r²SCAN+rVV10 with HSE06 band edges gives chlorine at the sulfur position in NbS<sub>3</sub> (niobium trisulphide) [P2<sub>1</sub>/c] (Wyckoff 4e, fractional coordinates (0.13, 0.07, 0.92), defect formation energy minimized over allowed chemical potentials) a formation energy in the +1 charge state with the Fermi level at the valence band maximum of 0.74 eV, a formation energy in the 0 charge state with the Fermi level at the valence band maximum of 1.13 eV and a formation energy in the -1 charge state with the Fermi level at the valence band maximum of 1.80 eV.
r²SCAN with HSE06 band edges predicts that Li vacancy in Li8Ta2O9 [P-1] (site 2i at 0.45 0.12 0.26, in the growth that favours it most) has a formation energy in the +2 charge state with the Fermi level at the valence band maximum of 0.75 eV, a formation energy in the 0 charge state with the Fermi level at the valence band maximum of 1.68 eV and a formation energy in the -1 charge state with the Fermi level at the valence band maximum of 3.31 eV.
r²SCAN+rVV10 with HSE06 band edges gives arsenic at the selenium position in orthorhombic silicon(IV) selenide [Ibam] (optimal growth conditions for forming the defect) a formation energy in the +1 charge state with the Fermi level at the valence band maximum of 0.75 eV, a formation energy in the 0 charge state with the Fermi level at the valence band maximum of 1.11 eV and a formation energy in the -1 charge state with the Fermi level at the valence band maximum of 2.65 eV.
r²SCAN with HSE06 band edges gives tellurium at the antimony position in orthorhombic antimony sesquioxide [Pccn] (optimal growth conditions for forming the defect) a formation energy in the +1 charge state with the Fermi level at the valence band maximum of -0.72 eV, a formation energy in the -1 charge state with the Fermi level at the valence band maximum of 3.63 eV, a formation energy in the -2 charge state with the Fermi level at the valence band maximum of 5.78 eV and a formation energy in the -3 charge state with the Fermi level at the valence band maximum of 7.66 eV.
r²SCAN with HSE06 band edges predicts that lithium at the strontium position in Al2 Ca1 F2 O8 Sr5 [Fmm2] (position 8d, fractional coordinates 0.17, 0, 0.34, growth limit with the lowest E<sub>form</sub> for this defect) (remark: further charges may be stable) has a formation energy in the +3 charge state with the Fermi level at the valence band maximum of 1.28 eV, a formation energy in the +1 charge state with the Fermi level at the valence band maximum of 1.40 eV, a formation energy in the 0 charge state with the Fermi level at the valence band maximum of 1.41 eV and a formation energy in the -1 charge state with the Fermi level at the valence band maximum of 2.57 eV.
r²SCAN with HSE06 band edges predicts that nitrogen at the sulfur position in Er3 Nd1 S6 [P2<sub>1</sub>/m] (Wyckoff 2e, fractional coordinates (0.39, 0.25, 0.56), defect formation energy minimized over allowed chemical potentials) (remark: further charges may be stable) has a formation energy in the +1 charge state with the Fermi level at the valence band maximum of 2.89 eV, a formation energy in the 0 charge state with the Fermi level at the valence band maximum of 2.14 eV and a formation energy in the -1 charge state with the Fermi level at the valence band maximum of 2.35 eV.
r²SCAN with HSE06 band edges predicts that fluorine at the tellurium position in pyrite-type ruthenium ditelluride (optimal growth conditions for forming the defect) has a formation energy in the +1 charge state with the Fermi level at the valence band maximum of 1.30 eV, a formation energy in the 0 charge state with the Fermi level at the valence band maximum of 2.04 eV and a formation energy in the -1 charge state with the Fermi level at the valence band maximum of 3.44 eV.
r²SCAN with HSE06 band edges gives nitrogen at the oxygen position in calcite-type indium(III) borate (optimal growth conditions for forming the defect) a formation energy in the 0 charge state with the Fermi level at the valence band maximum of 2.39 eV and a formation energy in the -1 charge state with the Fermi level at the valence band maximum of 5.25 eV.